{"formula": "PdAuAl4", "sg": "I41/amd, tetragonal", "xc": "r²SCAN", "width of the clear window above the lowest plasmon [eV]": 0.00, "width of the hyperbolic range of photon energy [eV]": 0.00, "chroma C*": 61, "lightness L*": 89, "redness a*": -1, "yellowness b*": 60}
{"formula": "NaSbBr2F2", "sg": "P-1, triclinic", "xc": "r²SCAN", "electronic permittivity by r2SCAN": 3.36}
{"formula": "3R-MoTe2", "case": "2D sheet, 3 layers", "xc": "DFT-LDA", "cleavage energy [J/m²]": 0.24}
{"formula": "HgZn3S2Se2", "sg": "P3m1, trigonal", "xc": "GW (G₀W₀@PBE)", "calculated band gap [eV]": 1.47}